formula; space group; case; functional; remark; result
Hf2Hg; I4/mmm; -; r²SCAN, from the optical spectrum; -; plasma frequency of the conduction electrons 4.02 eV
Rb5Fe3O6; I-42d; -; r²SCAN+U; -; "Bader volume averaged over Rb sites 25.5 Å3; Bader volume averaged over Fe sites 14.1 Å3; Bader volume averaged over O sites 17.9 Å3"
SrMnF6; R-3m; (01-12) surface, ending in F over 2 F, from the bulk band edges; DFT-HSE06; -; surface electron affinity χ 5.4 eV
DyNiZn; P-62m, No. 189; -; DFT-r2SCAN; -; "Dy 5d PDOS at E_F (states/eV/Dy atom) 0.95; Ni 3d PDOS at E_F (states/eV/Ni atom) 0.45; Zn 3d PDOS at E_F (states/eV/Zn atom) 0.010"
β-ZrNBr; -; at a temperature of 300 K; r²SCAN+rVV10; -; "50% thermal conductivity accumulation frequency at 100 nm grain size 94 1/cm; 90% thermal conductivity accumulation frequency at 100 nm grain size 203 1/cm"
Sr3AlO4F; I4/mcm; -; DFT-r2SCAN; -; "Pugh's ratio B/G 1.64; longitudinal sound velocity 6.12 km s⁻¹; shear-wave speed c_s 3.55 km s⁻¹; v_m 3.94 km s⁻¹; Θ_D 485 K; minimum lattice thermal conductivity κ_min 1.3 W/m·K"
Ba3Rh4Sn4; I-43m, No. 217; -; DFT-r2SCAN; -; "ε″ (interband, 3 eV) 9.9; ε″ (interband, 5 eV) 4.9"
ScTiCoRu; F-43m, No. 216; -; DFT-r2SCAN; -; "ħω_p 3.74 eV; √⟨v_F²⟩ 4.85 ×10⁵ m/s; product of resistivity and mean free path 18.2 ×10⁻¹⁶ Ω m²"
Sr2Ti3O8; C2/m, No. 12; -; GW (G₀W₀@r²SCAN); -; computed energy gap 5.0 eV
C6H2KN3O7; P21/m; electrons; r²SCAN+SOC; The electrons are so heavy that they may hop rather than move in bands, which the calculation assumes; "maximum power factor divided by relaxation time at 300 K 9.2 ×10¹⁰ W/(m K² s); maximum power factor divided by relaxation time at 600 K 10 ×10¹⁰ W/(m K² s); maximum power factor divided by relaxation time at 900 K 9.6 ×10¹⁰ W/(m K² s)"
BiSc3S6; P21/m; (10-1) surface, ending in S over Sc; DFT-r2SCAN; -; "position of filled surface states above the valence band edge 0.14 eV; average surface stress (f_xx + f_yy)/2 (positive in tension) 0.7 N/m"
Sc14HfTi; Amm2, No. 38; C_i^{×} center, 32 atoms per supercell; DFT-r2SCAN; -; largest atomic shift in the host crystal 0.116 Å
K7LaRhTa7O24; R3m, No. 160; -; DFT-r2SCAN; -; mean atomic volume 13 Å3/atom
Cu3Au3Al2; Pmmm, No. 47; -; DFT-r2SCAN; -; mean atomic volume 14 Å3/atom
CaMgPd6; P4/mmm; -; DFT-r2SCAN; -; "d_NN(Mg–Pd) 2.76 Å; first-neighbor distance r(Pd–Pd) 2.76 Å; d_NN(Ca–Pd) 2.84 Å"
MnInGaO4; Imma, No. 74; at a temperature of 300 K; r²SCAN+U; -; "phonon frequency below which 50% of the heat is carried 62 1/cm; phonon frequency below which 90% of the heat is carried 145 1/cm"
MgAm2VO6; C2/m, No. 12; -; DFT-HSE06; -; "largest magnitude of the magnetisation integrated over one Am-centred atomic sphere 5.47 μ_B; largest magnitude of the magnetisation integrated over one V-centred atomic sphere 0.79 μ_B"
RhCu6Au; P4/mmm, No. 123; -; DFT-r2SCAN; -; Fermi-level density of states g(E_F) in the presence of SOC 0.44 per eV per atom
Zr7B3; P-3m1, No. 164; -; DFT-r2SCAN; -; formation enthalpy -0.5 eV/atom
Hf0.5Si0.23Lu0.14Al0.13Ox glass; -; -; r²SCAN+rVV10; a learned potential made the glass; "vibrational specific heat (harmonic, T = 100 K) 0.134 kJ/(kg K); vibrational specific heat (harmonic, T = 150 K) 0.200 kJ/(kg K); vibrational specific heat (harmonic, T = 200 K) 0.255 kJ/(kg K); vibrational specific heat (harmonic, T = 250 K) 0.297 kJ/(kg K); vibrational specific heat (harmonic, T = 300 K) 0.330 kJ/(kg K); vibrational specific heat (harmonic, T = 400 K) 0.374 kJ/(kg K)"
Mg2SiTe4; I-42m, No. 121; -; DFT-HSE06; -; computed minimum vertical band gap 2.744 eV
Y0.75La0.25NbO4; C2/c, No. 15; disordered solid solution; DFT-HSE06; -; "computed fundamental gap including spin–orbit effects 5.26 eV; computed direct band gap 5.37 eV; computed bandgap bowing coefficient b 0.10 eV"
La4PdGa; C2/c, No. 15; -; DFT-r2SCAN; -; "ħω_p 2.25 eV; √⟨v_F²⟩ 2.56 ×10⁵ m/s; product of resistivity and mean free path 26.9 ×10⁻¹⁶ Ω m²; minimum plasma energy ħω_p 2.15 eV; maximum Drude plasma frequency 2.42 eV; product of bulk resistivity and mean free path (ρ_0λ) along the optimal axis 22.8 ×10⁻¹⁶ Ω m²"
cubic BaTiO3; Pm-3m; -; SevenNet-l3i5 (machine-learned potential); -; highest zone-center phonon frequency of the computed cell 715.1 1/cm
hafnium-silicon-oxygen glass (16.7 at.% Hf, 16.7 at.% Si and 66.7 at.% O); -; O_i center, ⟨…⟩ over sites; DFT-HSE06; "this method failed its lab check; a learned potential made the glass"; "charge-state transition level (0/−2) referenced to the VBM 2.16 eV; charge-state transition level (0/−2) under the CBM 3.78 eV"
Cs2RbGe2Br7; C2/m, No. 12; Cs_Rb center, chemical potentials set by the host's decomposition products; r²SCAN+rVV10 with HSE06 band edges; Its formation energy is below zero at every Fermi level, so either the crystal takes up this defect in bulk, or a competing phase that would limit it isn't listed; formation energy with the Fermi level at midgap -0.17 eV
C16H8F4I2N4; P-1; -; r²SCAN+rVV10; -; "stiffness coefficient c45 -5.9 GPa; stiffness coefficient c46 12.2 GPa; stiffness coefficient c56 -12.0 GPa"
K2Li2CeO4; C2/m, No. 12; -; DFT-r2SCAN; -; "d_NN(Li–O) 1.94 Å; d_NN(Ce–O) 2.24 Å; d_NN(K–O) 2.83 Å"
Bi4CdS7; Cm; -; r²SCAN+rVV10 shifted to the HSE06 gap; -; "computed onset energy in excess of the band gap E_g 0.29 eV; optical absorption edge at 10 μm⁻¹ (direct transitions only) 2.38 eV; direct absorption coefficient at 589 nm 1.9 per μm; ideal solar conversion efficiency of a 0.5 micron thick PV cell without phonon-assisted absorption 22.6 %"
Cr3Ge; Pm-3n, No. 223; -; LDA (VWN); -; density of states within about 0.4 eV of the Fermi energy 0.771 states/eV per atom
Cd2Mn3O8; C2/m, No. 12; at a temperature of 600 K; r²SCAN+U; -; "median phonon mean free path for heat conduction 25 nm; median speed of heat-carrying phonons 3.2 km s⁻¹; κ-weighted median phonon relaxation time 7.6 ps"
CsPt2Se3; R-3m, No. 166; -; r²SCAN+SOC; The undoped crystal's own electrons and holes change the coefficient by 10 μV/K or more up to 10¹⁹ per cm³ at 900 K, and the second set's often at heavier doping and lower temperature too. Those values, of which some even have their sign reversed, hang on the gap, and on giving electrons and holes the same relaxation time. r2SCAN usually makes a gap too narrow. HSE06 gives these bands a gap of 1.59 eV; "undoped electrical conductivity over relaxation time at 600 K 0.00067 ×10¹⁸ per Ω m s; undoped electrical conductivity over relaxation time at 900 K 0.032 ×10¹⁸ per Ω m s"